Computed values

According to r²SCAN, 237Np Mössbauer spectroscopy of Np3LiCs2O12 [R-3m] has a Np isomer shift relative to NpAl2 of -80 mm/s, a Np quadrupole interaction eQV_zz of 225.60 mm/s, a Np-site Vzz of 115 ×10²¹ V/m² and an EFG asymmetry (Np) of 0.16. At the r²SCAN level, Ni3C [Pnma] shows an imaginary part of the interband dielectric function at 3 eV of 13 and an imaginary part of the interband dielectric function at 5 eV of 6.6. At the r²SCAN shifted to the HSE06 gap level, AgTlSe [Pnma] shows a calculated onset energy in excess of the band gap Eg of 0.29 eV, a direct optical absorption onset E_onset at 10 μm⁻¹ of 1.80 eV, an α at 589 nm (direct transitions only) of 20 per μm and an ideal solar cell efficiency η (thickness L = 0.5 μm, direct absorption) of 26.0 %. At the r²SCAN level, Mg8Pt2Sn [C2/m] (remark: the crystal is unstable) shows a reaction energy for release of solid Mg of 0.15 eV per Mg atom. According to revTPSS, Mn2CaO4 marokite has an E_form of -2.2 eV/atom. According to r²SCAN, BiNi2Sc5 [I4/mcm] has a bulk modulus B of 56 GPa. At the r²SCAN level, Hg2Cs3F7 [I4/mmm] shows an energy above the convex hull of 0.0 meV per atom, an E_coh of 3.08 eV/atom, a density ρ of 6.15 g cm⁻³ and a formation energy with SOC of -2.315 eV/atom. At the r²SCAN+rVV10 level, WC (10-10)/KYS2 (0001) shows a smallest cross-interface atomic separation of 2.96 angstrom and an interface dipole potential of 3.29 eV. At the HSE06 level, the nitrogen-titanium pair (NO–TiGa) in beta-gallium(III) oxide [C2/m] (remark: at or just beyond a band edge in HSE06) shows an acceptor ionization energy (0/-1) of 4.20 eV and a charge-state transition level (0/-1) under the CBM of -0.02 eV. According to r²SCAN, AlZn5Sc2 [Amm2] has an average partial charge on scandium by Bader partitioning of 1.45 e, an average partial charge on zinc by Bader partitioning of -0.63 e and an average partial charge on aluminum by Bader partitioning of 0.23 e. At the r²SCAN+rVV10 level, ZnHgSe2 [Pna2_1] shows a ⟨V_Bader⟩(Hg) of 26.3 Å³, a ⟨V_Bader⟩(Zn) of 14.7 Å³ and a ⟨V_Bader⟩(Se) of 30.4 Å³. According to r²SCAN+rVV10, Cu2At3 [Imm2] has a Cu 3d projected DOS at the Fermi level (states/eV per Cu atom) of 0.61 and an At 6p projected DOS at the Fermi level (states/eV per At atom) of 0.79. At the r²SCAN level, In2AlPSbAs [Pm] shows an atomic volume of 28 Å³/atom. According to PBEsol, the (110) surface of FePt5 [P4/mmm] (3.9 Å film) has a net magnetic moment μ of 0.6 μB/atom. At the r²SCAN+U level, Mn5Ba6O15 [R32] (temperature: 300) shows a Γ_4ph/Γ_total of heat-carrying phonons at 300 K (r2SCAN+U, BTE) of 6.0 % and a Λ50 (r2SCAN+U phonon BTE, 300 K) of 26.0 nm. At the r²SCAN level, the (011) ZnAuCa2 surface [Amm2] (Ca termination above Au) shows a work function of 2.5 eV. At the r²SCAN+D3(BJ) level, GaRhBr6 [C2] shows an E_form of -0.9 eV/atom. According to HSEsol, Zn8Cd16TeSe16S7 [Pm] has a net magnetic moment μ of 0.0 μB/atom. At the r²SCAN level, Pt2MgSc2La [P-3m1] shows a shear modulus of 22.8 GPa, an E-modulus of 62.2 GPa, a Poisson's ratio ν of 0.36, a density ρ of 8.09 g cm⁻³, an incompressibility K of 72.9 GPa and a universal anisotropy of 0.97. At the r²SCAN level, InLaO [P4/nmm] shows a shear modulus of 14.8 GPa, an E-modulus of 40.9 GPa, a Poisson's ratio ν of 0.38, a density ρ of 6.25 g cm⁻³, an incompressibility K of 57.3 GPa and a universal anisotropy of 6.2. According to PBEsol, LaPtPdIn [P63mc] has a lattice parameter along the a axis of 4.620 angstrom, a cell parameter along the c axis of 9.211 angstrom, a density ρ of 10.83 g cm⁻³ and a nearest-neighbor distance averaged over all atoms of 2.838 angstrom. According to PBEsol, InCrF6 [R-3] has a CBM effective mass of 1.95 m₀. According to r²SCAN+rVV10, glassy aluminum oxynitride (N/(N+O) = 0.47) (remark: a learned potential made the glass; this method failed its lab check; its conductivities tend to be low) has a harmonic (Allen-Feldman) thermal conductivity at 600 K of 1.94 W/mK. According to r²SCAN, InZrCu2 [P6_3/mmc] (remark: metallic, and in good metals electrons carry most of the heat) has a B/G ratio of 2.12, a vl of 5.01 km/s, a S-wave velocity VS of 2.70 km/s, a Debye sound velocity vD of 3.01 km/s, a Debye temp. of 351 K and a lower limit of lattice thermal conductivity of 0.89 W/mK. At the r²SCAN level, Ba5(BO3)3Br [C2221] (remark: signs depend on the cell's orientation) shows a d14 (SHG) of 0.73 pm/V. According to r²SCAN+rVV10, the Zn (0001)/1L MoSi2N4 junction has an unrelaxed work of separation W_sep of 0.362 J/m², an equilibrium interlayer distance deq of 3.41 angstrom, a contact work function of 4.19 eV and a vacuum level (VL) shift due to the added sheet of -0.353 eV. At the r²SCAN level, Sn15La4Ca [P4/mmm] shows a D(EF) of 0.60 per eV per atom. At the r²SCAN with HSE06 band edges level, the tantalum vacancy (VTa) in lithium tantalate [Pnma] shows a PL FWHM (300 K, electron capture, initial charge -4) of 0.75 eV. At the r²SCAN level, TiNb6Ga [Amm2] shows an elastic stiffness C44 of 20.6 GPa, an elastic stiffness C55 of 42.3 GPa and an elastic stiffness C66 of 39.6 GPa. At the r²SCAN level, YSrS2 [P4/mmm] shows a ħω_p of 4.57 eV, a Fermi-surface rms average of vF of 8.09 ×10⁵ m/s, a ρλ of 19.4 ×10⁻¹⁶ Ω m², a minimum plasma frequency of 4.45 eV, a ħω_p (max) of 4.63 eV and an electrical resistivity times electron mean free path (ρ·λ) for transport along the best axis of 18.9 ×10⁻¹⁶ Ω m². According to r²SCAN+rVV10, In2SiTe [I-42d] has an elastic stiffness C11 of 66.9 GPa, an elastic stiffness C12 of 39.3 GPa, an elastic stiffness C13 of 38.2 GPa, an elastic stiffness C33 of 70.0 GPa, an elastic stiffness C44 of 29.1 GPa and an elastic stiffness C66 of 29.6 GPa. According to LDA, Hf3Fe [Cmcm] has an atomic volume of 18 Å³/atom.